Simulation summary

Within vdW-DF, monoclinic LiSnH (P2<sub>1</sub>/m) is found to have a volume of the conventional unit cell (6 atoms) of 115.8 Å³.

monoclinic PtMo<sub>3</sub>Te<sub>4</sub>Se<sub>4</sub> (Pm) was studied in rVV10, where its volume of the conventional unit cell equals 291.9 Å³, its number of atoms in the cell equals 12 and its volume per atom equals 24.33 Å³.

Within HSE06, rhombohedral CrZrCN (R3m) (remark: not the ground state) is found to have a volume of the conventional unit cell (hexagonal axes, Z = 3) of 130.5 Å³ and a volume per atom of 10.88 Å³.

Within r2SCAN+rVV10, orthorhombic NaNb<sub>8</sub>In (Pmma) is found to have a volume of the conventional unit cell of 387.8 Å³ and a number of atoms in the cell of 20.

trigonal VS<sub>2</sub> (P-3m1) was studied in PBE+D3(BJ), where its volume of the conventional unit cell (Z = 1) equals 47.89 Å³.

V2AlAs3 (P63mc) was studied in r2SCAN+rVV10, where its volume of the conventional unit cell equals 223.7 Å³ and its number of formula units Z equals 2.

HfO2 (P42/nmc) was studied in LDA, where its volume of the conventional unit cell (6 atoms) equals 63.14 Å³ and its volume per atom equals 10.52 Å³.

hexagonal ScTa<sub>2</sub>B<sub>6</sub> (P6/mmm) was studied in r2SCAN, where its volume of the conventional unit cell equals 83.25 Å³ and its number of atoms in the cell equals 9.

hexagonal Ti<sub>3</sub>Ir<sub>3</sub>Ge<sub>2</sub>Si (P-62m) was studied in r2SCAN, where its volume of the conventional unit cell equals 134.3 Å³ and its number of formula units Z equals 1.

Within vdW-DF3-opt2, B20 CrSi is found to have a volume of the conventional unit cell (8 atoms) of 96.00 Å³ and a volume per atom of 12.00 Å³.

Within r2SCAN, monoclinic PbBe<sub>2</sub>(PO<sub>4</sub>)<sub>2</sub> (P2<sub>1</sub>/c) is found to have a volume of the conventional unit cell of 615.7 Å³, a number of atoms in the cell of 52 and a volume per atom of 11.84 Å³.

Within HSE06, Li2Cu4TiWTe8 (I-4m2) is found to have a volume of the conventional unit cell (Z = 2) of 924.8 Å³ and a volume per atom of 28.90 Å³.